Task: estimate the CHGNet 0.3.0 (machine-learned potential) result for Pt3Pd [Cmmm].
Answer: unit-cell volume 124.9 Å³ and number of atoms in the cell 8